First-principles data

- Fe1 In1 Mn2 N1 (P4/mmm): GGA-PBEsol (remark: other calculations of this phase find no net moment) magnetic moment per formula unit 3.53 μB
- Gd2 O2 Se1 (P3̄m1): WC (remark: other calculations of this phase find no net moment) magnetic moment per formula unit 14.0 μB
- Gd6Mg2Zn (Immm): GGA-PBE magnetic moment per formula unit 0.00 μB
- NiSbO(PO4) (P-1): r2SCAN+U+rVV10 (remark: the magnetic order is undecided) magnetic moment per formula unit 2.0 μB
- As2 Se3 Si3 (P1̄): r2SCAN+rVV10 magnetic moment per formula unit 0.00 μB